{"formula": "TiZr₅O₆", "sg": "P6̄, hexagonal", "xc": "HSE06", "cell volume V (12 atoms) [Å³]": 147.1}
{"formula": "Al", "sg": "Im3̄m, cubic", "xc": "PET-OMat-S (machine-learned potential)", "cell volume V (2 atoms) [Å³]": 34.23}
{"formula": "Al₅GaP₆", "sg": "Cm, monoclinic", "xc": "GFN1-xTB (tight binding)", "cell volume V (Z = 2) [Å³]": 518.5}
{"formula": "Zn₂CdSTe₂", "sg": "P3m1, trigonal", "xc": "PBEsol", "cell volume V (Z = 1) [Å³]": 160.6, "volume per atom [Å³]": 26.77}
{"formula": "Nb₂OSi", "sg": "C2, monoclinic", "xc": "PBEsol", "cell volume V (Z = 2) [Å³]": 108.5}
{"formula": "antiperovskite Lu3AlC", "sg": "Pm-3m", "xc": "r²SCAN", "cell volume V [Å³]": 105.0, "number of atoms in the cell": 5}
{"formula": "Sc₂Mg₆O₉", "sg": "P3̄1m, trigonal", "xc": "r²SCAN", "cell volume V [Å³]": 173.9, "number of atoms in the cell": 17}
{"formula": "Pd₅Ti₃", "sg": "P4/mmm, tetragonal", "xc": "PET-OMat-S (machine-learned potential)", "cell volume V (Z = 1) [Å³]": 125.4}
{"formula": "GeZn₂PSb", "sg": "P4mm, tetragonal", "xc": "MACE-MPA-0 (machine-learned potential)", "cell volume V [Å³]": 112.4, "number of atoms in the cell": 5}
{"formula": "Y-124 (Cu₄YBa₂O₈)", "xc": "r²SCAN", "cell volume V [Å³]": 402.9, "number of atoms in the cell": 30}
{"formula": "Rh₂Ir", "sg": "Immm, orthorhombic", "xc": "PBEsol", "cell volume V (Z = 2) [Å³]": 82.00, "volume per atom [Å³]": 13.67}
{"formula": "MAX-phase GaTi₂C", "xc": "r²SCAN", "cell volume V [Å³]": 108.9, "number of formula units Z": 2, "volume per atom [Å³]": 13.61}
{"formula": "BaBiCuS3", "sg": "Cmcm", "xc": "r²SCAN", "cell volume V (24 atoms) [Å³]": 578.5, "volume per atom [Å³]": 24.10}
{"formula": "CuRu₅W₂", "sg": "Amm2, orthorhombic", "xc": "PBEsol", "cell volume V (Z = 2) [Å³]": 218.4}
{"formula": "rock-salt ScN", "xc": "PW91", "cell volume V (Z = 4) [Å³]": 91.24, "volume per atom [Å³]": 11.40}
{"formula": "ThLi₂GeSe₄", "sg": "P2/m, monoclinic", "xc": "r2SCAN+SOC", "cell volume V (8 atoms) [Å³]": 189.6, "volume per atom [Å³]": 23.70}